Computed values

Q: What does r2SCAN+rVV10 give for a-As27Se43S30 (at.%) (remark: a learned potential made the glass)?
A: The optical relative permittivity ε_opt is 7.02 and the zero-frequency dielectric constant is 9.25.

Q: What does r2SCAN+rVV10 give for a-(Ta2O5)0.471(SiO2)0.529 (remark: a learned potential made the glass)?
A: The optical relative permittivity ε_opt is 3.34 and the zero-frequency dielectric constant is 11.1.

Q: What does r2SCAN+rVV10 give for In₁₄Sn₁₃.₂Al₆.₆Hf₂.₉O₆₃.₂ glass (remark: a learned potential made the glass)?
A: The optical relative permittivity ε_opt is 4.12 and the zero-frequency dielectric constant is 14.7.

Task: estimate the r2SCAN+rVV10 result for a-As30Te26Se20S24 (at.%) (remark: a learned potential made the glass).
Answer: optical relative permittivity ε_opt 10.3 and zero-frequency dielectric constant 18.7

Task: estimate the r2SCAN+rVV10 result for amorphous Si81Ca19 oxynitride with 14% N (remark: a learned potential made the glass).
Answer: optical relative permittivity ε_opt 2.56 and zero-frequency dielectric constant 6.21

Task: estimate the r2SCAN+rVV10 result for a-(TiO2)0.67(GeO2)0.33 (remark: a learned potential made the glass).
Answer: optical relative permittivity ε_opt 4.20 and zero-frequency dielectric constant 15.9

Q: What does r2SCAN+rVV10 give for a-(SiO2)0.506(Al2O3)0.205(SrO)0.289 (remark: a learned potential made the glass)?
A: The optical relative permittivity ε_opt is 2.54 and the zero-frequency dielectric constant is 7.93.

Task: estimate the r2SCAN+rVV10 result for amorphous Ta39Ti33Zr28 oxide (remark: a learned potential made the glass).
Answer: optical relative permittivity ε_opt 4.87 and zero-frequency dielectric constant 23.6

Q: What does r2SCAN+rVV10 give for a-(La2O3)0.205(ZrO2)0.397(Al2O3)0.164(HfO2)0.233 (remark: a learned potential made the glass)?
A: The optical relative permittivity ε_opt is 4.05 and the zero-frequency dielectric constant is 20.0.

Task: estimate the r2SCAN+rVV10 result for amorphous 57.5CaO·27.7Al2O3·7.9SiO2·6.9MgO (remark: a learned potential made the glass).
Answer: optical relative permittivity ε_opt 2.86 and zero-frequency dielectric constant 9.87

Task: estimate the r2SCAN+rVV10 result for amorphous Ge18In16Se37S29 (remark: a learned potential made the glass).
Answer: optical relative permittivity ε_opt 6.38 and zero-frequency dielectric constant 12.8

Task: estimate the r2SCAN+rVV10 result for a-Ge37As30S33 (at.%) (remark: a learned potential made the glass).
Answer: optical relative permittivity ε_opt 11.7 and zero-frequency dielectric constant 18.4

Task: estimate the r2SCAN+rVV10 result for a-Si16As22Se62 (at.%) (remark: a learned potential made the glass).
Answer: optical relative permittivity ε_opt 5.89 and zero-frequency dielectric constant 8.25

Task: estimate the r2SCAN+rVV10 result for a-Ge39Te33Se28 (at.%) (remark: a learned potential made the glass).
Answer: optical relative permittivity ε_opt 12.9 and zero-frequency dielectric constant 22.1

Q: What does r2SCAN+rVV10 give for amorphous Si40Al30P30 oxide (remark: a learned potential made the glass)?
A: The optical relative permittivity ε_opt is 2.29 and the zero-frequency dielectric constant is 4.53.

Q: What does r2SCAN+rVV10 give for a-HfO2–TeO2 (91 mol% HfO2, 9 mol% TeO2) (remark: a learned potential made the glass)?
A: The optical relative permittivity ε_opt is 4.37 and the zero-frequency dielectric constant is 18.8.

Q: What does r2SCAN+rVV10 give for a-Te57.14Sb28.57Ge14.29 (remark: a learned potential made the glass)?
A: The optical relative permittivity ε_opt is 20.3 and the zero-frequency dielectric constant is 48.1.

Q: What does r2SCAN+rVV10 give for a-In2O3–Ga2O3–SnO2 (47.9 mol% In2O3, 20.2 mol% Ga2O3, 31.9 mol% SnO2) (remark: a learned potential made the glass)?
A: The optical relative permittivity ε_opt is 4.26 and the zero-frequency dielectric constant is 15.2.

Task: estimate the r2SCAN+rVV10 result for amorphous Ga29Ge13Se58 (remark: a learned potential made the glass).
Answer: optical relative permittivity ε_opt 7.33 and zero-frequency dielectric constant 12.2

Q: What does r2SCAN+rVV10 give for a-Hf0.88Ba0.12O0.92N0.64 (remark: a learned potential made the glass)?
A: The optical relative permittivity ε_opt is 5.41 and the zero-frequency dielectric constant is 24.0.

Q: What does r2SCAN+rVV10 give for amorphous Ge8S56Se36 (remark: a learned potential made the glass)?
A: The optical relative permittivity ε_opt is 5.23 and the zero-frequency dielectric constant is 6.04.

Task: estimate the r2SCAN+rVV10 result for amorphous Si50Ti25La16Sr9 oxide (remark: a learned potential made the glass).
Answer: optical relative permittivity ε_opt 3.20 and zero-frequency dielectric constant 11.4

Task: estimate the r2SCAN+rVV10 result for a-(Nb2O5)0.515(TiO2)0.485 (remark: a learned potential made the glass).
Answer: optical relative permittivity ε_opt 4.83 and zero-frequency dielectric constant 26.6

Q: What does r2SCAN+rVV10 give for a-Ge16Si7As9Se68 (at.%) (remark: a learned potential made the glass)?
A: The optical relative permittivity ε_opt is 6.02 and the zero-frequency dielectric constant is 7.84.

Q: What does r2SCAN+rVV10 give for a-Ge15P12Se73 (at.%) (remark: a learned potential made the glass)?
A: The optical relative permittivity ε_opt is 7.09 and the zero-frequency dielectric constant is 10.1.

Task: estimate the r2SCAN+rVV10 result for amorphous As30Ge11Si11Te48 (remark: a learned potential made the glass).
Answer: optical relative permittivity ε_opt 12.6 and zero-frequency dielectric constant 17.6

Task: estimate the r2SCAN+rVV10 result for a-Si0.85B0.15O0.203N1.148 (remark: a learned potential made the glass).
Answer: optical relative permittivity ε_opt 3.86 and zero-frequency dielectric constant 7.89

Task: estimate the r2SCAN+rVV10 result for a-Si0.72La0.28O0.429N0.954 (remark: a learned potential made the glass).
Answer: optical relative permittivity ε_opt 4.22 and zero-frequency dielectric constant 13.9

Q: What does r2SCAN+rVV10 give for a-(HfO2)0.52(SiO2)0.32(SrO)0.16 (remark: a learned potential made the glass)?
A: The optical relative permittivity ε_opt is 3.30 and the zero-frequency dielectric constant is 11.4.

Q: What does r2SCAN+rVV10 give for a-Ge27Sb10Te29Se34 (at.%) (remark: a learned potential made the glass)?
A: The optical relative permittivity ε_opt is 11.6 and the zero-frequency dielectric constant is 20.8.